Computed values

DFT (r2SCAN) predicts that BaRh(SO4)2 [P-1] has a conduction-band effective mass of 6.70 mₑ.